DFT results

Task: estimate the r2SCAN result for MnAu3In in P21/m.
Answer: volume 18.8 Å³ per atom

Task: estimate the r2SCAN result for Pt₂IrBa₆ in R-3.
Answer: absorption of a small sphere in water (400 to 700 nm) 24 μm²/μm³ and absorption of a small sphere in water (700 to 1350 nm) 9.8 μm²/μm³

Q: What does HSE06 give for MnP₂O₆ in C2/c?
A: The sizes of the largest moments within atomic spheres (Mn) is 4.25 μB.

Task: estimate the HSE06 result for NaRhO₅As in C2/c.
Answer: sizes of the largest moments within atomic spheres (O) 0.12 μB

Task: estimate the r2SCAN+rVV10 result for C12H16Br2CuN4O2 in P-1.
Answer: bulk modulus 13 GPa

Q: What does HSE06 give for MgAg₂GeS₄ (010) in Pmn2₁ (Ag₂S₂-terminated, with GeS beneath, from the bulk band edges)?
A: The surface electron affinity is 3.99 eV.

Task: estimate the r2SCAN+U result for MoMgLa₂O₆ in P-1.
Answer: gap slope with pressure -2.1 meV/GPa, calculated gap slope with log volume 0.32 eV, calculated least direct gap slope with log volume 0.17 eV, log moment slope with log volume 0.23 and hydrostatic bulk modulus 149 GPa

Task: estimate the r2SCAN with HSE06 band edges result for In on Mg's site in Mg2InPN4 in Pmn21.
Answer: transition level above valence band (+1/0) 3.17 eV and transition level below conduction band (+1/0) 0.05 eV

Task: estimate the HSE06 result for an As_{Sn} center in Sn₃Co₂RuSc₃ in P-62m (substitution level 1/9).
Answer: density of states within about 0.4 eV of the Fermi level 0.280 states/eV per atom, spin polarisation near the Fermi level -4.79 %, net spin moment of the cell 7.056 μB and largest spin moment on one atom 1.801 μB

Task: estimate the r2SCAN with hybrid band edges result for amorphous La0.9Sc0.1O1.5 on GaN (remark: a learned potential made the glass).
Answer: hole barrier 0.305 eV

Q: What does r2SCAN with HSE06 band edges give for a Caᵢ center in β-Ca₃N₂ (in the growth regime where the defect forms most readily) (remark: further charges may be stable)?
A: The formation energy with Fermi level at valence band top (charge +1) is 1.33 eV and the formation energy with Fermi level at valence band top (charge 0) is 3.02 eV.

Task: estimate the r2SCAN+U result for RuNiBaO₆ in C2.
Answer: largest spin moment within a sphere 0.96 μB

Task: estimate the r2SCAN with HSE06 band edges result for a Vac_{Y} center in IrY₃O₆ in R-3 (remark: further charges may be stable).
Answer: zero phonon line (electron capture at charge -2) 2.10 eV, relaxation energy (electron capture at charge -2) 0.52 eV, mean phonon energy (electron capture at charge -2) 73 meV, lower bound on the Huang Rhys factor (electron capture at charge -2) 7.2, classical barrier to nonradiative capture (electron capture at charge -2) 1.18 eV and emission peak if radiative (electron capture at charge -2) 1.58 eV

Q: What does r2SCAN give for Ni₄Ca₃Si₄N₃ in I4/mmm?
A: The permittivity at 633 nm (ε1) is 2.1 and the permittivity at 633 nm (ε2) is 6.9.

Task: estimate the the Bethe-Salpeter equation (on r2SCAN's bands, from HSE06's gap) result for CsGaSe2 in C2/c (gap: HSE06).
Answer: photon energy of the first bright exciton (counted from HSE06's gap) 3.33 eV

Task: estimate the r2SCAN result for Al₂GaPd₄Mg in R-3m.
Answer: field gradient Vzz (Mg) 0.04 ×10²¹ V/m², field gradient's asymmetry (Mg) 0.00, quadrupole coupling size (Mg) 0.208 MHz, highest NQR line (Mg) 0.062 MHz, field gradient Vzz (Ga) -1.05 ×10²¹ V/m² and field gradient's asymmetry (Ga) 0.00

Task: estimate the PBEsol result for Sc2NiRuGa2 in Pmma (2 + 2 superlattice).
Answer: density of states within about 0.4 eV of the Fermi level 0.789 states/eV per atom

Task: estimate the r2SCAN result for SnGa₅In in P4/mmm.
Answer: unscreened plasma energy of free electrons 8.94 eV, least unscreened plasma energy over polarisations 8.86 eV, lowest plasmon 13.08 eV, plasmonic quality −ε1/ε2 at 633 nm 1.9, sunlight absorbed by an opaque piece 12 % and daylight through a 10 nm film 10 %

Task: estimate the HSE06 result for Sr5(AsO4)3F in P63/m.
Answer: calculated band gap 6.10 eV

Task: estimate the r2SCAN+rVV10 result for YbPbCs₂Cl₆ in Fm-3m.
Answer: energy above hull 26 meV/atom, cohesive energy 3.69 eV/atom, density 4.28 g/cm³ and formation energy with spin-orbit coupling -2.175 eV/atom

Task: estimate the r2SCAN result for CuLiP₃O₉ in P-1.
Answer: magnetisation 0.069 T

Task: estimate the PBEsol result for ordered In₀.₈Al₀.₂As₀.₈Sb₀.₂ in R3m ([1-100], [11-20] shear strain component = +0.75%).
Answer: lowest optical phonon at the zone centre (negative if imaginary) 30.12 cm⁻¹

Task: estimate the HSE06 result for AlY₂Si₂ in Immm ((001) in-plane biaxial strain of +1%, no out-of-plane cell relaxation).
Answer: calculated band gap 0.00 eV

Task: estimate the r2SCAN result for ZnCaPH in P6₃mc.
Answer: hole mass (harmonic mean over directions) 0.420 m_e